DFT results

When TlS (I4/mcm) is measured, the hole mass is 0.11 m_e (tetragonal, density-of-states). r2SCAN+rVV10 predicts that TlSe-type TlS has an effective hole mass parallel to the ab plane of 0.43 m0 and a hole effective mass along the c axis of 1.1 m0.
HSE06 predicts that ordered Zr<sub>0.5</sub>Ti<sub>0.5</sub>O<sub>2</sub> (#113) (uniaxial [001] strain of +2%, laterally clamped) (remark: doubtful) has an average electron effective mass of 4.16 m0.
r2SCAN+rVV10 predicts that amorphous GeSiTeSe (atomic ratio Ge:Si:Te:Se = 44:23:20:13) (remark: a learned potential made the glass; this method failed its lab check; its conductivities tend to be low) has a κ<sub>AF</sub> at 100 K of 0.185 W/mK, a κ<sub>AF</sub> at 150 K of 0.200 W/mK, a κ<sub>AF</sub> at 200 K of 0.206 W/mK, a κ<sub>AF</sub> at 250 K of 0.210 W/mK, a κ<sub>AF</sub> at 400 K of 0.214 W/mK and a κ<sub>AF</sub> at 500 K of 0.215 W/mK.
r2SCAN with HSE06 band edges gives a V<sub>Mg</sub> center in magnesium tin oxide MgSn<sub>2</sub>O<sub>3</sub> (#62) (defect formation energy minimized over growth conditions) a formation energy (charge 0, Fermi level at VBM) of 2.73 eV, a formation energy (charge -1, Fermi level at VBM) of 2.76 eV and a formation energy (charge -2, Fermi level at VBM) of 2.91 eV.